Calculated properties

r²SCAN predicts that MgAg3Zn4 (Immm) has an elastic stiffness C11 of 95.2 GPa, an elastic stiffness C12 of 86.4 GPa, an elastic stiffness C13 of 89.8 GPa, an elastic stiffness C22 of 107 GPa, an elastic stiffness C23 of 84.1 GPa and an elastic stiffness C33 of 105 GPa.
r2SCAN shifted to the HSE06 gap + SOC gives BiCuGe2O6 (C2/c) a refractive index at 589 nm for light polarized at 31° to a of 2.08, a refractive index at 589 nm for light polarized along b of 2.21 and a 589 nm refractive index for polarization 10° off the c-axis of 2.28.
r²SCAN predicts that Cu12AuGa3 (P4/mmm) has a Cu 3d electron count per atom (filled states) of 9.8, a DOS-weighted average of E − EF over occupied Cu 3d states of -3.26 eV, an Au 5d electron count per atom (filled states) of 9.7, a DOS-weighted average of E − EF over occupied Au 5d states of -5.23 eV, a Ga 4s electron count per atom (filled states) of 1.4 and a DOS-weighted average of E − EF over occupied Ga 4s states of -7.20 eV.
evGW0@r2SCAN gives ZnHgSSe (P3m1) a calculated direct gap Eg,dir of 1.199 eV.
rev-vdW-DF2 predicts that 2H-WTe2 (P63/mmc) (at 1 GPa) has a cell volume per atom of 24.8 Å3/atom.
r²SCAN predicts that VRhZn (P4/nmm) has a cell volume per atom of 13.4 Å3/atom.
r²SCAN predicts that Ca2Pd4GaSn3 (P-4m2) has a mean Ca Bader volume of 14.9 Å³, a mean Pd Bader volume of 23.8 Å³, a mean Ga Bader volume of 18.3 Å³ and a mean Sn Bader volume of 23.6 Å³.
r²SCAN gives Pd4CuAgAu2 (P4/mmm) an unscreened Drude plasma energy of 5.67 eV, a lowest principal unscreened plasma frequency of 5.58 eV, a quasi-static Q_LSPR (−ε1/ε2) at 633 nm of 0.49, an absorptance averaged over the solar spectrum in the opaque limit of 34 %, a daylight transmittance of a 10 nm film of 30 % and a width of the hyperbolic region of 0.00 eV.